{"compound": "MnInF₆", "space_group": "P1̄", "method": "r2SCAN+U", "ΔE_hull [meV/atom]": 20, "mass density [g/cm^3]": 4.38}